[r²SCAN] BiNb3O9 in P21/m: cell volume per atom = 12.9 Å^3/atom